Calculated properties

When MgHf₂Ga₂ intermetallic (space group P4/mbm) is calculated with DFT (r2SCAN), the shear modulus is 71.8 GPa, the Young's modulus is 177 GPa, the Poisson ratio is 0.24, the density is 9.27 g/cm³, the hydrostatic bulk modulus is 112 GPa and the universal anisotropy index is 1.9. When MgVFe₄ intermetallic (space group F-43m) is calculated with DFT (r2SCAN), the shear modulus is 82.0 GPa, the Young's modulus is 201 GPa, the Poisson ratio is 0.22, the density is 6.17 g/cm³, the hydrostatic bulk modulus is 121 GPa and the universal anisotropy index is 0.16. We ran DFT (r2SCAN) on Cd₂Ge₃O₈ (space group C2/m) and found that its shear modulus is 55.7 GPa, its Young's modulus is 150 GPa, its Poisson ratio is 0.35, its density is 6.41 g/cm³, its hydrostatic bulk modulus is 163 GPa and its universal anisotropy index is 2.1. When La₂LuTh₄N₇ (lanthanum lutetium thorium nitride) (space group P1) is calculated with DFT (r2SCAN), the shear modulus is 86 GPa and the Young's modulus is 218 GPa. We ran DFT (r2SCAN) on CuVO₃ (copper vanadium oxide) (space group Im-3) and found that its shear modulus is 110 GPa, its Young's modulus is 287 GPa, its Poisson ratio is 0.30, its density is 5.74 g/cm³, its hydrostatic bulk modulus is 242 GPa and its universal anisotropy index is 0.25. We ran DFT (r2SCAN) on GaO₅SbSr (space group P-1) (no spin) and found that its shear modulus is 51.3 GPa and its Young's modulus is 132 GPa. We ran DFT (r2SCAN) on BiO₂ (bismuth dioxide) (space group P2₁/c) and found that its shear modulus is 37 GPa and its Young's modulus is 98 GPa. When C₁₃H₉NO₄ (space group P-1) is calculated with r2SCAN+rVV10, the shear modulus is 5.4 GPa, the Young's modulus is 14.5 GPa, the Poisson ratio is 0.34, the density is 1.63 g/cm³, the hydrostatic bulk modulus is 14.4 GPa and the universal anisotropy index is 15. When LiMg2Al2PTe4 (space group P21/c) is calculated with DFT (r2SCAN), the shear modulus is 16 GPa and the Young's modulus is 41 GPa. We ran DFT (r2SCAN) on F₁₂Hf₃K₂O (space group R-3m) and found that its shear modulus is 39.4 GPa, its Young's modulus is 98.4 GPa, its Poisson ratio is 0.25, its density is 5.87 g/cm³, its hydrostatic bulk modulus is 57.0 GPa and its universal anisotropy index is 1.2. When FePd10B3 (space group Fm-3m) is calculated with DFT (r2SCAN), the shear modulus is 47 GPa and the Young's modulus is 130 GPa. When MgPTe₃ (space group R-3) is calculated with DFT (r2SCAN), the shear modulus is 12 GPa and the Young's modulus is 29 GPa.